PET-OMat-S (machine-learned potential) run on intermetallic FeCu2Al2In2 [No. 22] finished: unit cell volume (Z = 4) = 458.8 Å³
r2SCAN meta-GGA run on La2Rh4Ge3P [P-4m2] finished: volume of the conventional unit cell = 182.8 Å³, number of atoms in the cell = 10, volume per atom = 18.28 Å³
revTPSS run on MgPb3Se2Te2 [No. 65] finished: volume of the conventional unit cell = 475.1 Å³, number of formula units Z = 2, volume per atom = 29.69 Å³
PET-OMAD-S (machine-learned potential) run on Ti5In4Al [P4/mmm] finished: conventional cell volume = 178.9 Å³, number of formula units Z = 1
r2SCAN meta-GGA run on palladium platinum sulfide (Pd2PtS) [No. 63] finished: unit cell volume = 255.8 Å³, number of atoms in the cell = 16
r2SCAN meta-GGA run on RbGa(SeO4)2 [No. 12] finished: volume of the unit cell = 367.7 Å³, number of atoms in the cell = 24
r2SCAN meta-GGA run on sodium silver silicide (NaAgSi) [No. 216] finished: unit cell volume = 248.6 Å³, number of formula units Z = 4
r²SCAN+rVV10 run on α-PdSn2 finished: cell volume (Z = 16) = 1033 Å³
MACE-MPA-0+D3(BJ) (machine-learned potential) run on LaScO3 [P-6m2] finished: conventional cell volume (5 atoms) = 92.90 Å³
r2SCAN meta-GGA run on Hf3In2C2 [P-3m1] finished: conventional cell volume (Z = 1) = 122.0 Å³
r2SCAN meta-GGA run on YSc4S5 [Immm] finished: unit-cell volume (20 atoms) = 368.0 Å³, volume per atom = 18.40 Å³
DFT (PBEsol) run on scandium oxide (Sc2O3) [No. 167] finished: unit cell volume (hexagonal axes, 30 atoms) = 347.2 Å³, volume per atom = 11.57 Å³
HSE06 hybrid DFT run on VW2CN2 [No. 5] finished: volume of the conventional unit cell (Z = 2) = 114.8 Å³
DFT (PBEsol) run on Cu3Sn [I4/mmm] finished: volume of the unit cell = 110.3 Å³, number of atoms in the cell = 8
MACE-MPA-0 (a learned potential that was trained on PBE), at its own relaxed structure and not DFT's run on CdI2-type TiCl2 finished: cell volume V (3 atoms) = 66.66 Å³
r²SCANh run on AgSbO3 [No. 201] finished: unit cell volume (60 atoms) = 826.2 Å³